Simulation summary

LaPdO4 (space group P-1) was studied in HSE06 (remark: doubtful: the run may have ended in a false, metastable or unconverged electronic or spin state), where its minimum optical phonon frequency ω_min at the Γ point (imaginary modes negative) equals 21.74 cm⁻¹.
MgFeO2 (space group P4/mmm) was studied in SOGGA, where its minimum optical phonon frequency ω_min at the Γ point (imaginary modes negative) equals 205.3 cm⁻¹.
L12 PtPd3 (space group Pm-3m) was studied in r2SCAN, where its minimum optical phonon frequency ω_min at the Γ point (imaginary modes negative) equals 133.8 cm⁻¹.
Within PBE0+SOC, Mg2Zn2S3Te (space group Amm2) is found to have a minimum optical phonon frequency ω_min at the Γ point (imaginary modes negative) of 53.89 cm⁻¹.
Within HSE06, Nb2Pt (space group I4/mcm) (at 9 GPa) is found to have a minimum optical phonon frequency ω_min at the Γ point (imaginary modes negative) of 97.16 cm⁻¹.
Within PET-OMAD-S (machine-learned potential), BaCu4As2 (space group Cmmm) is found to have a minimum optical phonon frequency ω_min at the Γ point (imaginary modes negative) of 27.90 cm⁻¹.
Within r2SCAN, CdZn3Te4 (space group R3m) (+3% strain applied along the [11-20] axis) is found to have a minimum optical phonon frequency ω_min at the Γ point (imaginary modes negative) of 28.37 cm⁻¹.
Ga4AlP3Sb2 (space group R3m) (at the lattice parameters of Ga4AlAs3Sb2) was studied in r2SCAN, where its minimum optical phonon frequency ω_min at the Γ point (imaginary modes negative) equals 42.70 cm⁻¹.